| Crystal | Symmetry | Method | Self-consistent r2SCAN magnetocrystalline anisotropy constant K [MJ/m³] | Magnetocrystalline anisotropy energy per magnetic site in r2SCAN with self-consistent spin-orbit coupling [meV] |
|---|---|---|---|---|
| tricobalt boride | Pnma, orthorhombic | r²SCAN with spin-orbit coupling, self-consistent | 0.98 | 0.076 |
| CsCr2OsO6 | P312, trigonal | r²SCAN with spin-orbit coupling, self-consistent | 14.57 | 5.005 |